Computed values

HSE06 run on trigonal CsPdO6Br in P312, +2.25% biaxial strain in the (11-20) plane finished: calculated band gap = 3.17 eV
r²SCAN run on monoclinic Hg3Al2Se6 in C2 finished: calculated band gap = 1.11 eV
LDA run on monoclinic Pd4AgAu2 in C2, C2 order finished: calculated band gap = 0.00 eV
LDA run on hexagonal SnZnSe2 in P63mc finished: calculated band gap = 0.56 eV
HSE06 run on tetragonal Pd9AgBi2 in P4/mmm, at 6 GPa finished: calculated band gap = 0.00 eV
PBEsol+DMFT run on Ag2AuVS4 in I-42m finished: calculated band gap = 0.00 eV
LDA run on monoclinic IrCuAl4 in C2/m finished: calculated band gap = 0.00 eV
HSE12s run on monoclinic In3NPAs in Cm finished: calculated band gap = 0.00 eV
HSE12 run on NaCl-type CdSe, -1% biaxial strain in the (001) plane (remark: doubtful) finished: calculated band gap = 0.74 eV; vs experiment: unstrained CdSe (P63mc): band gap = 1.74 eV (300 K)
HSE06 run on Mg3Ge2 in P43212 finished: calculated band gap = 0.00 eV
HSE06 run on monoclinic Al3Ga3S6TeSe2 in Cm, +3% biaxial strain in the (001) plane, other dimensions held finished: calculated band gap = 1.50 eV
r²SCAN+D3(BJ) run on monoclinic V2MoTe6 in C2/m, +1.5% uniaxial strain along [100] finished: calculated band gap = 0.00 eV
r²SCAN run on BeLi2GeSe4 in Ama2 finished: calculated band gap = 0.00 eV
DSH run on Sn4H8N2S2 in C2/c, -1% biaxial strain in the (001) plane finished: calculated band gap = 3.34 eV
HSE06 run on trigonal GaAl2PAs2 in P3m1, at 2 GPa finished: calculated band gap = 1.91 eV
HSE06 run on monoclinic Y4N2Te2S in C2/m finished: calculated band gap = 1.02 eV
r²SCAN run on trigonal SrMn2PtTe6 in P-3m1 finished: calculated band gap = 0.00 eV
HSE06 run on Cu2GeTe3 in Imm2 finished: calculated band gap = 0.00 eV
HSE06 run on orthorhombic Ca2RhNiZn in Imm2 finished: calculated band gap = 0.00 eV
r²SCAN+D3(BJ) run on monoclinic AuPS2 in Cm, +0.8% uniaxial strain along [001] finished: calculated band gap = 0.62 eV
DD-r²SCANH with spin-orbit coupling run on tetragonal HfSn2O6 in P42/mnm finished: calculated band gap = 5.34 eV
HISS run on rhombohedral CdHg6S7 in R3m finished: calculated band gap = 0.98 eV
HSE06 run on monoclinic CuFe2(P2O7)2 in P21/c finished: calculated band gap = 3.86 eV
HSE06 run on tetragonal EuInN in P4/nmm finished: calculated band gap = 0.00 eV